Crystal; Space group; Method; Result; experimental value
monoclinic rubidium rhodium fluoride RbRhF4; No. 15; DFT (r2SCAN); "theoretical density 4.87 g cm⁻³; atomisation energy per atom 3.89 eV/atom"; -
monoclinic sodium nickel oxide NaNi3O6; No. 12; r2SCAN+U; "theoretical density 4.27 g cm⁻³; energy above the convex hull of competing phases 28 meV per atom"; -
tetragonal Sr6Si2C; No. 87; DFT (r2SCAN); "theoretical density 3.42 g cm⁻³; energy above the convex hull of competing phases 256 meV per atom; atomisation energy per atom 3.16 eV/atom; N(E_F) 0.48 per eV per atom"; -
rhombohedral intermetallic Ba2Pd3Zn14; No. 160; DFT (r2SCAN); "theoretical density 7.69 g cm⁻³; energy above the convex hull of competing phases 61 meV per atom; atomisation energy per atom 2.25 eV/atom; N(E_F) 0.37 per eV per atom"; -
cubic iron diselenide; No. 205; DFT (r2SCAN); "theoretical density 7.39 g cm⁻³; atomisation energy per atom 3.51 eV/atom"; density 7.34 g/cm³ (dzharkenite, pyrite type, from X-ray cell)
RbRuBrF5; P21/m; DFT (r2SCAN); "theoretical density 3.81 g cm⁻³; energy above the convex hull of competing phases 23 meV per atom; atomisation energy per atom 3.70 eV/atom"; -
tetragonal lithium neodymium carbide Li6Nd3C; No. 139; r2SCAN+rVV10; "theoretical density 3.37 g cm⁻³; N(E_F) 0.646 per eV per atom"; -
P4S6Br6; R3; r2SCAN+D4; "theoretical density 2.57 g cm⁻³; energy above the convex hull of competing phases 16 meV per atom"; -
orthorhombic potassium sodium copper arsenide K3NaCu2As2; No. 25; DFT (r2SCAN); "theoretical density 3.31 g cm⁻³; energy above the convex hull of competing phases 26 meV per atom; atomisation energy per atom 2.58 eV/atom"; -
SiCH2Br2; C2221; r2SCAN+rVV10; "theoretical density 2.93 g cm⁻³; energy above the convex hull of competing phases -6 meV per atom; atomisation energy per atom 3.90 eV/atom"; -
brownmillerite Sr2Fe2O5; No. 46; r2SCAN+U; "theoretical density 4.98 g cm⁻³; energy above the convex hull of competing phases -17 meV per atom"; -
triclinic K4Cr3O6Cl7; No. 2; DFT (r2SCAN); "theoretical density 1.66 g cm⁻³; atomisation energy per atom 3.85 eV/atom"; -
BiMoI4Br2; C2; r2SCAN+rVV10; "theoretical density 4.05 g cm⁻³; atomisation energy per atom 2.66 eV/atom"; -
orthorhombic strontium azide; No. 68; DFT (r2SCAN); "theoretical density 2.70 g cm⁻³; energy above the convex hull of competing phases 98 meV per atom; atomisation energy per atom 4.55 eV/atom"; Sr(N3)2 (Fddd): density 2.73 g/cm³
rhombohedral sodium lead tin fluoride Na2PbSnF6; No. 146; DFT (PBEsol); theoretical density 5.01 g cm⁻³; -
orthorhombic intermetallic Ta4WNi2Os; No. 51; DFT (PBE); "theoretical density 16.22 g cm⁻³; energy above the convex hull of competing phases 11 meV per atom; atomisation energy per atom 7.65 eV/atom; N(E_F) 0.40 per eV per atom"; -
orthorhombic beryllium titanate; No. 26; DFT (r2SCAN); "theoretical density 3.07 g cm⁻³; energy above the convex hull of competing phases 100 meV per atom; atomisation energy per atom 6.49 eV/atom"; -
orthorhombic-I HfO2; Pbca; DFT (r2SCAN); "theoretical density 10.55 g cm⁻³; energy above the convex hull of competing phases 15 meV per atom; atomisation energy per atom 7.80 eV/atom"; HfO2 (phase not stated): density 10 g/cm³, cohesive energy 7.98 eV per atom (atomization enthalpy at 298 K, from measured heats, thermochemical cycle)
orthorhombic rubidium calcium iodide RbCaI3; No. 62; DFT (r2SCAN); "theoretical density 3.95 g cm⁻³; energy above the convex hull of competing phases -10 meV per atom; atomisation energy per atom 3.15 eV/atom"; -
trigonal silver yttrium bismuth sulfide Ag2YBiS4; No. 156; DFT (PBE); "theoretical density 5.48 g cm⁻³; energy above the convex hull of competing phases 1 meV per atom; atomisation energy per atom 3.81 eV/atom"; -
monoclinic copper zinc sulfide CuZnS4; No. 14; r2SCAN+rVV10; "theoretical density 4.29 g cm⁻³; energy above the convex hull of competing phases 71 meV per atom; atomisation energy per atom 3.38 eV/atom; N(E_F) 0.30 per eV per atom"; -
orthorhombic potassium copper gallium phosphide K2CuGaP2; No. 62; r2SCAN+rVV10; "theoretical density 3.26 g cm⁻³; energy above the convex hull of competing phases -3 meV per atom; atomisation energy per atom 3.19 eV/atom"; -
KTlI2; R-3m; DFT (r2SCAN); "theoretical density 4.65 g cm⁻³; energy above the convex hull of competing phases 3 meV per atom; atomisation energy per atom 2.59 eV/atom"; -
tetragonal intermetallic Pd8Pt11Zn5; No. 123; DFT (PBEsol); "theoretical density 15.90 g cm⁻³; N(E_F) 0.82 per eV per atom"; -